Computed values

The (010) surface of FePd5 (space group Cmmm) (11.4 Å film) was studied in PBEsol+DMFT, where its largest lasting moment of a d shell in the paramagnet equals 3.029 μB and its largest instantaneous moment of a d shell equals 3.131 μB.